Calculated properties

| Formula | Space group | Functional | Result |
|---|---|---|---|
| CrIr5 | #189 | PET-OMat-S (machine-learned potential) | volume of the unit cell (6 atoms) 84.24 Å³ |
| AuCuGa2Te2Se2 | #5 | HSE | volume of the unit cell 414.7 Å³; number of atoms in the cell 16; volume per atom 25.92 Å³ |